formula & space group & functional & result \\
\hline
GaB$_3$NPAs$_2$ & Cm, #8 & r²SCAN & unit cell volume 203.2 Å³; number of formula units Z 2; volume per atom 12.70 Å³ \\
SnGe$_2$ & P3m1, #156 & GGA-PBEsol & unit cell volume 320.2 Å³; number of atoms in the cell 12 \\
LaRhAs & I4$_1$md, #109 & r²SCAN & unit cell volume 264.1 Å³; number of formula units Z 4 \\
Ti2AlB6 & P6/mmm & r²SCAN & unit cell volume 76.59 Å³; number of atoms in the cell 9 \\
GaBiS2 & P2/c & PET-OMat-S (machine-learned potential) & unit cell volume 186.8 Å³; number of formula units Z 2 \\
ZnNi2O4 & I41/amd & GGA-PBE & unit cell volume (28 atoms) 283.4 Å³; volume per atom 10.12 Å³ \\
NbCoPdSi$_2$ & I$\bar{4}$m2, #119 & r²SCAN & unit cell volume 139.6 Å³; number of atoms in the cell 10 \\
TiTa$_4$NbGe$_3$ & R3, #146 & MS1 & unit cell volume (hexagonal axes, Z = 3) 475.6 Å³ \\
C$_5$H$_{15}$Cl$_2$NPW & P$\bar{1}$, #2 & r²SCAN+rVV10 & unit cell volume (Z = 2) 530.0 Å³ \\
LuCuNiGe$_2$ & I$\bar{4}$m2, #119 & GGA-PBEsol & unit cell volume 155.2 Å³; number of atoms in the cell 10 \\
rhodium(III) oxide & R$\bar{3}$c, #167 & BLYP & unit cell volume (hexagonal axes, Z = 6) 339.0 Å³ \\
orthorhombic stannous fluoride & - & r²SCAN & unit cell volume 219.1 Å³; number of atoms in the cell 12 \\
LaPaN2Te & I4mm & GGA-PBE & unit cell volume (10 atoms) 212.1 Å³ \\
CaRh6Si4 & P-6m2 & r²SCAN & unit cell volume (11 atoms) 158.3 Å³; volume per atom 14.39 Å³ \\
indium bismuthide & I4/m, #87 & HSE06 & unit cell volume 483.2 Å³; number of atoms in the cell 16; volume per atom 30.20 Å³ \\
FeNiB & Pnma, #62 & r²SCAN & unit cell volume 108.4 Å³; number of formula units Z 4; volume per atom 9.030 Å³ \\